When a sheet of WMoSeSTe2 is calculated with r2SCAN, the mixing energy relative to isostructural WMoS2Te2 and WMoSe2Te2 sheets is -2.769 meV per atom.